DFT results

crystal & symmetry & method & result \\
\hline
CoH₆La & R3̄m & PBEsol & unit-cell volume (hexagonal axes, 24 atoms) 192.0 Å³ \\
BC8 germanium & - & GFN1-xTB (tight binding) & unit-cell volume (16 atoms) 361.0 Å³ \\
C₃Hf₂NTi₄ & C2 & PBEsol & unit-cell volume (Z = 2) 253.7 Å³ \\
Ge₂Pd₂Sr & I4/mmm & PET-OMat-S (machine-learned potential) & unit-cell volume 205.4 Å³; number of atoms in the cell 10 \\
A15 niobium stannide & - & PBEsol & unit-cell volume 145.4 Å³; number of atoms in the cell 8; volume per atom 18.18 Å³ \\
O₄ScYZn & R3m & HSE06 & unit-cell volume (hexagonal axes) 276.4 Å³; number of formula units Z 3 \\
Co₃GeSi₂Ti₃ & P6̄2m & PBE & unit-cell volume 119.5 Å³; number of atoms in the cell 9 \\
gallium(II) oxide (GaO) & Aea2 & r²SCAN & unit-cell volume 232.2 Å³; number of atoms in the cell 16; volume per atom 14.51 Å³ \\
TaGe2 & P4/nmm & r²SCAN & unit-cell volume (Z = 2) 101.4 Å³; volume per atom 16.90 Å³ \\
PdAu2In6 & Immm & PBEsol & unit-cell volume (18 atoms) 406.8 Å³ \\
Zr7RhInAl & P4/mmm & PBEsol & unit-cell volume 402.6 Å³; number of atoms in the cell 20 \\
Au₂BiInSbSn & P4̄m2 & r²SCAN & unit-cell volume (Z = 1) 156.9 Å³; volume per atom 26.15 Å³ \\
C₂Si₅Sn & Pmm2 & PET-OMat-S (machine-learned potential) & unit-cell volume 119.2 Å³; number of formula units Z 1 \\
WRu3Si4 & R3 & r²SCAN & unit-cell volume (hexagonal axes, 24 atoms) 319.9 Å³; volume per atom 13.33 Å³ \\
B₁₂Nb & Fm3̄m & PBE & unit-cell volume (Z = 4) 397.3 Å³; volume per atom 7.640 Å³ \\
strontium pernitride (SrN₂) & I4/mmm & rev-vdW-DF2 & unit-cell volume 90.18 Å³; number of atoms in the cell 6 \\
GaLuO₃ & R3c & PBE & unit-cell volume (hexagonal axes) 352.0 Å³; number of formula units Z 6 \\
Br₆NaPu₂ & R3 & r2SCAN+rVV10 & unit-cell volume (hexagonal axes) 928.0 Å³; number of atoms in the cell 27 \\
Pd₈Te & I4/mmm & GFN1-xTB (tight binding) & unit-cell volume 283.0 Å³; number of formula units Z 2 \\
CrRhCl6 & R3 & r2SCAN+U+rVV10 & unit-cell volume (hexagonal axes) 526.1 Å³; number of atoms in the cell 24 \\
orthorhombic potassium chlorate(VII) & - & r2SCAN+D4 & unit-cell volume (Z = 4) 350.4 Å³; volume per atom 14.60 Å³ \\
lanthanum lutetium oxide (LaLuO₃) & P3m1 & PBEsol & unit-cell volume 71.43 Å³; number of atoms in the cell 5; volume per atom 14.29 Å³ \\
ferroelectric lithium metatantalate & - & PBEsol & unit-cell volume (hexagonal axes, 30 atoms) 315.8 Å³; volume per atom 10.53 Å³ \\
Cu₂GaRh & P4/mmm & r²SCAN & unit-cell volume (Z = 1) 50.60 Å³ \\